With r2SCAN+rVV10, we obtain for Sr5OS4 [I4] an energy spacing of the two uppermost valence bands of 0.00 eV.

With r2SCAN, we obtain for FeNiCuGe2 [Pmma] (remark: metallic, and in good metals electrons carry most of the heat) a Pugh ratio (K/G) of 1.87, a speed of sound (longitudinal) of 5.39 km s⁻¹, a transverse wave speed cT of 3.01 km s⁻¹, an average sound speed v_avg of 3.35 km s⁻¹, a ΘD of 423 K and a minimum lattice contribution to the thermal conductivity of 1.1 W/m·K.

Calculations on PtAu5 [Cmmm] with HSE06 yield a minimum optical phonon frequency ω_min at the Γ point (imaginary modes negative) of 67.47 cm^-1.

With r2SCAN with HSE06 band edges, we obtain for an aluminum dopant on a titanium site (AlTi) in In2Ti2O7 [C2/m] (in the growth that favours it most) a ΔEf(q = -1) with the Fermi energy at the VBM of 2.95 eV.

Calculations on CeHO [R-3m] with r2SCAN yield a m*_DOS (electrons) of 8.0 mₑ, an effective density of states at the conduction band edge at room temperature of 5.6e+20 per cm³, an energy offset of the next same-spin conduction band of 0.02 eV, a hole mass of 8.4 mₑ, a hole density-of-states effective mass of 9.1 mₑ and an effective valence band density of states (300 K) of 6.9e+20 per cm³.

With r2SCAN, we obtain for RuSi2 [Cmce] a crystal density of 6.25 g/cc, an E_compound − E_competing phases of -47 meV/atom and a cohesion energy of 5.78 eV/atom.

With r2SCAN, we obtain for Hf2Ni2Ir2ZnAl [P-4m2] an absorption cross section per unit volume of a small sphere in water from 400 to 700 nm of 16 μm²/μm³ and an absorption cross section per unit volume of a small sphere in water from 700 to 1350 nm of 8.6 μm²/μm³.

Calculations on HfPdCu4 [F-43m] with r2SCAN yield a Hf 5d PDOS at EF (states/eV/Hf atom) of 0.66, a Pd 4d PDOS at EF (states/eV/Pd atom) of 0.089 and a Cu 3d PDOS at EF (states/eV/Cu atom) of 0.14.

With r2SCAN with HSE06 band edges, we obtain for Mg on Pr's site in NaPrO2 [I41/amd] (remark: further charges may be stable) a ZPL energy for electron capture by the 0 charge state of 3.55 eV, a reorganization energy for electron capture by the q = 0 defect of 0.95 eV, an average phonon energy ⟨ħω⟩ for electron trapping at a defect of charge 0 of 46 meV, a lower bound on the Huang–Rhys factor S for electron capture in charge state 0 of 20.9, a classical electron capture barrier for charge state 0 of 1.77 eV and a photoluminescence peak energy for radiative recombination of a conduction-band electron with the defect in charge state 0 of 2.60 eV.

Calculations on CuAlSe2 [P42/m] (+0.75% biaxial strain in the (001) plane) with PBEsol yield a minimum optical phonon frequency ω_min at the Γ point (imaginary modes negative) of 37.42 cm^-1.

With r2SCAN, we obtain for Zr3Pd7Si4 [C2/m] a number of electrons in occupied 4d states per Zr atom of 3.0, a DOS-weighted average of E − EF over occupied Zr 4d states of -2.52 eV, a number of electrons in occupied 4d states per Pd atom of 9.2, a DOS-weighted average of E − EF over occupied Pd 4d states of -4.01 eV, a number of electrons in occupied 3p states per Si atom of 3.0 and a DOS-weighted average of E − EF over occupied Si 3p states of -3.81 eV.

Calculations on Te2SO7 [Pmn21] with GW (G0W0@r2SCAN) yield a computed min. direct gap of 5.27 eV, a QP weight at the VBM of 0.78, a Z factor at the conduction band edge of 0.81, a computed band gap in the presence of spin-orbit coupling of 5.09 eV and a computed spin-orbit-corrected direct band-gap energy of 5.17 eV.

With r2SCAN+rVV10, we obtain for amorphous 68.3ZrO2·19.8Al2O3·12HfO2 (remark: a learned potential made the glass) a minimum thermal conductivity κ_min at room temperature from the Cahill model of 1.1 W/m·K, a high-T Cahill-Watson-Pohl minimum thermal conductivity of 1.3 W/m·K, a longitudinal sound velocity vl of 6.14 km s⁻¹ and a transverse sound velocity of 3.21 km s⁻¹.

With r2SCAN + spin-orbit coupling, we obtain for electrons in La2Mo2O9 [P1] (remark: The electrons are so heavy that they may hop rather than move in bands, which the calculation assumes) a peak relaxation-time-normalized power factor at room temperature of 1.7 ×10¹⁰ W/(m K² s), a peak relaxation-time-normalized power factor at 600 K of 1.5 ×10¹⁰ W/(m K² s) and a peak relaxation-time-normalized power factor at 900 K of 1.8 ×10¹⁰ W/(m K² s).

Calculations on holes in CsClO3 [R3m] with r2SCAN + spin-orbit coupling yield a 600 K Seebeck coefficient when doped to 1e+18 carriers per cubic centimeter of 764 μV/K, a 600 K Seebeck coefficient when doped to 1e+19 carriers per cubic centimeter of 566 μV/K, a 600 K Seebeck coefficient when doped to 1e+20 carriers per cubic centimeter of 368 μV/K and a 600 K Seebeck coefficient when doped to 1e+21 carriers per cubic centimeter of 178 μV/K.

Calculations on I-42d ZnSnAs2(100) on I-42d MgGeP2(001) with r2SCAN+rVV10 yield a distance between the closest film and substrate atoms of 2.31 Å.

With r2SCAN, we obtain for ScZr2C2N [Immm] a crystal density of 5.83 g/cc, an E_compound − E_competing phases of 91 meV/atom, a cohesion energy of 7.21 eV/atom and a D(EF) of 0.11 per eV per atom.

With r2SCAN+rVV10, we obtain for Cmc21 Bi2SiO5(100) on Pnma MoO3(100) a work of separation (WoS) of 0.38 J/m2 and a shortest nearest-neighbor distance across the interface of 2.71 Å.

With HSE06, we obtain for a (100)-oriented PtGaSi surface [P4/nmm] (10.2 Å film) (remark: doubtful: it includes the strain energy of another functional's geometry) a surface energy per unit area of 1.2 J/m2.

Calculations on Pd9Au2Zn [P4/mmm] with r2SCAN yield a formation enthalpy of -0.2 eV/atom.

With r2SCAN, we obtain for Ca2VO4 [I4/mmm] a crystal density of 3.92 g/cc, an E_compound − E_competing phases of 17 meV/atom, a cohesion energy of 5.94 eV/atom and a D(EF) of 0.24 per eV per atom.

Calculations on C34H31NO2 [P1] with r2SCAN+rVV10 yield a volume of 9 Å³ per atom.

Calculations on Rh3In [Pm-3m] (on the lattice of Pt3In) with rev-vdW-DF2 yield a mean density of states in a window of roughly ±0.2 eV centred on EF of 1.332 states/eV per atom and an avg. Fermi velocity vF of 2.662 10⁵ m/s.

With r2SCAN, we obtain for Fe4Zn [I4/m] a real permittivity ε′ at 633 nm of -4.6 and an imaginary part of the relative permittivity at 633 nm of 16.